* ErNiB4 (space group I4/mmm): DFT-r2SCAN electrons per atom (filled shells, Er 5d) 1.9, band centre from the Fermi level (filled shells, Er 5d) -4.20 eV, electrons per atom (filled shells, Ni 3d) 8.7, band centre from the Fermi level (filled shells, Ni 3d) -2.83 eV, electrons per atom (filled shells, B 2p) 2.6, band centre from the Fermi level (filled shells, B 2p) -5.05 eV
* tetragonal ZrRhPd2 (space group P4/mmm, No. 123): DFT-r2SCAN states at the Fermi level per eV per atom of its element (Zr 4d) 0.35, states at the Fermi level per eV per atom of its element (Rh 4d) 1.09, states at the Fermi level per eV per atom of its element (Pd 4d) 0.51
* rhombohedral NiCo3O8 (space group R-3m, No. 166): r²SCAN+U+rVV10 gap slope with pressure -38.0 meV/GPa, calculated gap slope with log volume 1.83 eV, calculated least direct gap slope with log volume 3.44 eV, log moment slope with log volume 0.26, hydrostatic bulk modulus 48.1 GPa
* monoclinic ScNbO4 (010)/cubic InSb (110) junction: r²SCAN+rVV10 work of separation 0.30 J/m², shortest distance across 2.41 Å, interface dipole 0.05 eV